First-principles data

HSE gives Na3VH6 (R-3) a volume of the unit cell (hexagonal axes) of 353.0 Å³ and a number of formula units Z of 3. PET-OMAD-S (machine-learned potential) gives Pt (platinum) a unit-cell volume (4 atoms) of 59.99 Å³. SevenNet-l3i5+D3(BJ) (machine-learned potential) gives cubic BaTiO3 (Pm-3m) a volume of the conventional unit cell (5 atoms) of 64.39 Å³. GGA-PBE gives LiNbO3-type magnesium metatitanate a cell volume V (hexagonal axes, Z = 6) of 314.6 Å³ and a volume per atom of 10.49 Å³. rev-vdW-DF2 gives Pd4TeSe3 (R3m, No. 160) a unit cell volume (hexagonal axes) of 500.9 Å³ and a number of formula units Z of 3. r2SCAN+rVV10 predicts that MoS4 (molybdenum tetrasulfide) (P1, No. 1) has a conventional cell volume of 467.2 Å³, a number of atoms in the cell of 20 and a volume per atom of 23.36 Å³. r²SCAN gives Ti4Ge3Si (P21/m) a unit cell volume of 250.1 Å³, a number of atoms in the cell of 16 and a volume per atom of 15.63 Å³. GGA-PBEsol predicts that ScBa2TaO6 (Pmm2, No. 25) has a unit-cell volume of 138.2 Å³ and a number of formula units Z of 1. r²SCAN gives La3InO6 (R-3) a volume of the conventional unit cell (hexagonal axes) of 1013 Å³, a number of atoms in the cell of 60 and a volume per atom of 16.89 Å³. PET-OMAD-S (machine-learned potential) gives HfPd2Al (I4/mmm, No. 139) a unit cell volume of 128.2 Å³, a number of atoms in the cell of 8 and a volume per atom of 16.02 Å³. rVV10 predicts that MnNiS4 (C2/m) has a unit-cell volume of 205.6 Å³ and a number of formula units Z of 2. r²SCAN predicts that BaBi2Sc2O7 (R32, No. 155) has a volume of the conventional unit cell (hexagonal axes, 36 atoms) of 732.5 Å³. GGA-PBEsol gives Sr2Ca (R-3m, No. 166) a cell volume (hexagonal axes) of 431.8 Å³ and a number of atoms in the cell of 9. r2SCAN-L predicts that B2 ruthenium aluminide (Pm-3m, No. 221) has a unit cell volume (Z = 1) of 26.79 Å³. SevenNet-l3i5+D3(BJ) (machine-learned potential) predicts that GaAlP2 (P3m1, No. 156) has a conventional cell volume of 80.79 Å³, a number of formula units Z of 1 and a volume per atom of 20.20 Å³. r²SCAN predicts that Sr3Cu2O4 (Cmcm, No. 63) has a unit cell volume (72 atoms) of 1077 Å³.